Computed values

Hf₂VFe₅B₂ (space group P4/mbm, tetragonal) by r2SCAN + spin-orbit coupling -> Hf orbital magnetic moment (spin quantization axis along c) -0.001 Bohr magnetons, V orbital magnetic moment (spin quantization axis along c) -0.003 Bohr magnetons, Hf orbital magnetic moment (spin quantization axis along a) -0.003 Bohr magnetons, V orbital magnetic moment (spin quantization axis along a) -0.002 Bohr magnetons
Mg₄Ga₂SiB₂ (space group P6̄m2, hexagonal) by r2SCAN -> hyperbolic window width ΔE 0.03 eV, CIE 1976 a,b chroma 7, CIE 1976 lightness (L*) 86, colour coordinate a* 3, b* component in CIE L*a*b* color space -7, minimum ħω_p over polarizations 4.97 eV
Sr₂MnMoO₆ (space group P1, triclinic) by r2SCAN+U -> effective mass of electrons 2.10 mₑ
KMnPuTe₃ (space group P2₁/m, monoclinic) by r2SCAN+rVV10 -> effective density of states for holes at T = 300 K 2e+20 cm^-3, energy offset ΔE to the next same-spin valence band 0.03 eV, absolute energy difference between the majority- and minority-spin VBMs 0.43 eV
Hf₂GeSiO₈ (space group P4̄m2, tetragonal), (001) plane strained biaxially by +1% by PBEsol -> effective mass of electrons 0.58 mₑ
Pt₂CuSn (space group I4/mmm, tetragonal) by r2SCAN -> 5d-projected electron count per Pt site in the occupied bands 9.1, band center ε_5d − EF of occupied Pt states -3.85 eV, 3d-projected electron count per Cu site in the occupied bands 9.8, band center ε_3d − EF of occupied Cu states -2.88 eV, 5s-projected electron count per Sn site in the occupied bands 1.4, band center ε_5s − EF of occupied Sn states -8.92 eV
Pd5Bi6 (space group Immm) by r2SCAN -> avg. Bader charge (Pd) -0.40 e, avg. Bader charge (Bi) 0.33 e
Na2Mn3Cl8 (space group R-3m) by r2SCAN+U -> bulk/shear modulus ratio 2.52, longitudinal sound velocity vL 3.98 km/s, transverse elastic wave velocity vt 2.03 km/s, average acoustic velocity 2.27 km/s, Debye temperature TD 234 K, lower limit of lattice thermal conductivity 0.53 W/(m·K)